Y3MgAlS7 (P63) by r²SCAN → field gradient Vzz (Al) -0.25 ×10²¹ V/m², field gradient's asymmetry (Al) 0.00, quadrupole coupling size (Al) 0.892 MHz, highest NQR line (Al) 0.268 MHz
BeF2 (P6222) by r²SCAN → field gradient Vzz (Be) 0.044 ×10²¹ V/m², field gradient's asymmetry (Be) 0.66, quadrupole coupling size (Be) 0.056 MHz, highest NQR line (Be) 0.030 MHz, field gradient Vzz (F) 10.9 ×10²¹ V/m², field gradient's asymmetry (F) 0.06
Ti5NbRh4 (P4/mmm) by r²SCAN → field gradient Vzz (Nb) 9.34 ×10²¹ V/m², field gradient's asymmetry (Nb) 0.00, quadrupole coupling size (Nb) 72.3 MHz, highest NQR line (Nb) 12.0 MHz
Zr4C2AsS (P-6m2) by r²SCAN → field gradient Vzz (S) 2.12 ×10²¹ V/m², field gradient's asymmetry (S) 0.00, quadrupole coupling size (S) 3.55 MHz, highest NQR line (S) 1.77 MHz